Computed values

Nb$_2$Pd$_3$ [Immm] / PBEsol / softest optical mode frequency at q = 0 (negative if unstable) 90.61 cm-1
Rb$_3$O$_4$F [I4/mmm] / r2SCAN / softest optical mode frequency at q = 0 (negative if unstable) 30.26 cm-1
Cs3AgTe [P63/m] / WC / softest optical mode frequency at q = 0 (negative if unstable) 23.84 cm-1
SrCrF$_6$ [R$\bar{3}$] / PBEsol (remark: doubtful: it relaxed to a cell whose proportions differ from the given one's by over 8%) / softest optical mode frequency at q = 0 (negative if unstable) 56.24 cm-1
Y$_3$InN [Pm$\bar{3}$m] / MACE-MPA-0 (machine-learned potential) / softest optical mode frequency at q = 0 (negative if unstable) 107.8 cm-1
HfZnIn$_2$ [P4/mmm] / PET-OMAD-S (machine-learned potential) / softest optical mode frequency at q = 0 (negative if unstable) 106.8 cm-1
LuSc2ZnN [P4/mmm] / PBEsol / softest optical mode frequency at q = 0 (negative if unstable) 109.0 cm-1
Ti3Zn2Ga [P4/mmm], -0.75% biaxial strain in the (001) plane / PET-OMat-S (machine-learned potential) / softest optical mode frequency at q = 0 (negative if unstable) 101.3 cm-1
TaRhNiAu [I$\bar{4}$m2] / r2SCAN / softest optical mode frequency at q = 0 (negative if unstable) 95.39 cm-1
PtGaF$_6$ [C2/m] / r²SCAN+rVV10 / softest optical mode frequency at q = 0 (negative if unstable) 75.96 cm-1
C2HgN2 [I-42d], at 1.5 GPa / PET-OMAD-S+D3(BJ) (machine-learned potential) / softest optical mode frequency at q = 0 (negative if unstable) 36.75 cm-1
HfSn$_3$O$_8$ [Pmmm] / PET-OMAD-S (machine-learned potential) / softest optical mode frequency at q = 0 (negative if unstable) 49.15 cm-1
MgCdHg$_3$S$_5$ [R3m], -4.5% biaxial strain in the (10-10) plane / PBEsol / softest optical mode frequency at q = 0 (negative if unstable) 14.83 cm-1
lead telluride [P6$_3$/mmc], -2.4% biaxial strain in the (11-20) plane / MACE-MPA-0 (machine-learned potential) / softest optical mode frequency at q = 0 (negative if unstable) 32.06 cm-1
LaFI$_2$ [P6$_3$/mmc] / r²SCAN+D3(BJ) / softest optical mode frequency at q = 0 (negative if unstable) 14.99 cm-1
Zr$_2$TiVN$_4$ [P3m1] / PET-OMat-S (machine-learned potential) / softest optical mode frequency at q = 0 (negative if unstable) 104.0 cm-1